Computed values

According to PET-MAD-S 1.6 (machine-learned potential), ZrV<sub>5</sub>C<sub>6</sub> in P4/mmm, no. 123 has a minimum optical phonon frequency ω<sub>min</sub> at the Γ point (imaginary modes negative) of 97.92 cm^-1.
According to r²SCAN, FePdCu<sub>2</sub> in P4mm, no. 99 (uniaxially strained by -1% along [100]) has a minimum optical phonon frequency ω<sub>min</sub> at the Γ point (imaginary modes negative) of 114.1 cm^-1.
At the r²SCAN level, Cd<sub>4</sub>Co in I4/m, no. 87 shows a minimum optical phonon frequency ω<sub>min</sub> at the Γ point (imaginary modes negative) of 40.87 cm^-1.
At the PBEsol level, SnGeSi in P-3m1 (+1.8% shear strain between [11-20] and [1-100]) shows a minimum optical phonon frequency ω<sub>min</sub> at the Γ point (imaginary modes negative) of 39.12 cm^-1.
At the HSE06 level, Ti2PtAl3 in R-3m shows a minimum optical phonon frequency ω<sub>min</sub> at the Γ point (imaginary modes negative) of 86.37 cm^-1.
At the r²SCAN+D3(BJ) level, C10H6O6 in C2/c (at 1.5 GPa) shows a minimum optical phonon frequency ω<sub>min</sub> at the Γ point (imaginary modes negative) of 65.44 cm^-1.
According to PBEsol, ordered CdSe<sub>0.5</sub>Te<sub>0.5</sub> in I-42d, no. 122 (1 GPa) has a minimum optical phonon frequency ω<sub>min</sub> at the Γ point (imaginary modes negative) of 34.01 cm^-1.
At the r²SCAN level, Cd4ZnSTe4 in R3m shows a minimum optical phonon frequency ω<sub>min</sub> at the Γ point (imaginary modes negative) of 21.93 cm^-1.
At the PET-OMAD-S (machine-learned potential) level, stannite-type CZTSe (ε<sub>biax</sub> = +2% in the (110) plane) shows a minimum optical phonon frequency ω<sub>min</sub> at the Γ point (imaginary modes negative) of 59.90 cm^-1.
According to r²SCAN, Na<sub>2</sub>SrPbBr<sub>6</sub> in R3, no. 146 has a minimum optical phonon frequency ω<sub>min</sub> at the Γ point (imaginary modes negative) of 44.31 cm^-1, a mean high-frequency relative permittivity of 3.219, a n<sub>avg</sub> (long-wavelength limit, mean over directions) of 1.794 and an extraordinary minus ordinary refractive index of -0.008.
According to SevenNet-l3i5 (machine-learned potential), LiAg4F5 in I4/m has a minimum optical phonon frequency ω<sub>min</sub> at the Γ point (imaginary modes negative) of -162.8 cm^-1.
According to PET-OMAD-S (machine-learned potential), MgYZr2C in P4/mmm has a minimum optical phonon frequency ω<sub>min</sub> at the Γ point (imaginary modes negative) of 129.2 cm^-1.
At the PET-OMat-S (machine-learned potential) level, Ru<sub>3</sub>CN<sub>2</sub> in Amm2, no. 38 shows a minimum optical phonon frequency ω<sub>min</sub> at the Γ point (imaginary modes negative) of -151.4 cm^-1.
At the PET-MAD-S 1.6 (machine-learned potential) level, ordered AgZnAl<sub>0.5</sub>Ga<sub>0.5</sub>Te<sub>3</sub> in P1, no. 1 (3 GPa) shows a minimum optical phonon frequency ω<sub>min</sub> at the Γ point (imaginary modes negative) of 28.50 cm^-1.
At the r²SCAN level, Ga2AlBSb4 in P3m1 (+2% biaxial strain in the (0001) plane) shows a minimum optical phonon frequency ω<sub>min</sub> at the Γ point (imaginary modes negative) of 40.80 cm^-1.
At the r²SCAN level, Mn3Pt2 in P4/mmm (+2% uniaxial strain along [100], other dimensions held) (remark: not the ground state; doubtful) shows a minimum optical phonon frequency ω<sub>min</sub> at the Γ point (imaginary modes negative) of 55.20 cm^-1.